## YNi2CuGa4 (11-20) surface [R-3m, #166], film thickness 6.1 Å
PBEsol results
surface formation energy: 1.30 J m-2

## CdSnAsP [Cc], (11-1) surface
r2SCAN results
surface formation energy: 0.68 J m-2

## SrNiF4 [Cmc21], (010) surface, 14.3 Å film
PET-OMat-S+D3(BJ) (machine-learned potential) results
remark: not the ground state
surface formation energy: 0.55 J m-2

## Ni4Cu3Al (100) surface [I4/mmm, #139], film thickness 9.0 Å
HSE12s results
remark: doubtful: it includes the strain energy of another functional's geometry
surface formation energy: 1.79 J m-2